At the HSE06+D3 level, Si₃H₂S in P2₁/m, no. 11 shows a computed minimum direct band gap of 1.80 eV and a density of 1.83 g/cm³.
According to r²SCAN, ZnRu₂O₄ in Fd3̄m, no. 227 has a density of 7.14 g/cm³, an E_compound − E_competing phases of 113 meV per atom, an E_coh per atom of 4.75 eV/atom and an electronic DOS g(E_F) of 0.27 per eV per atom.